crystal & symmetry & system & theory & result \\
\hline
Cu₃Ir & R3̄m & - & r2SCAN meta-GGA & density of states at the Fermi level 0.51 per eV per atom \\
ZrNbSi₂Bi₂ & P4mm & -1.2% axial strain in the [001] direction & DFT (PBEsol) & average volume per atom 19.9 Å³/atom \\
ordered TiSe₀.₅S₁.₅ & P3̄m1 & (0001) face & r2SCAN meta-GGA & surface energy σ 0.05 J/m² \\
NiMn₃Zr₂ & P6₃/mmc & double counting: fixed, bands: r2scan, kelvin: 600 & r²SCAN+DMFT at 600 K with a fixed double counting, paramagnetic & DMFT-calculated electronic gap of the paramagnet 0.0 eV; max. long-lived local moment m_z (DMFT, PM phase) 1.64 μ_B; largest instantaneous local magnetic moment along one axis from DMFT 2.60 μ_B \\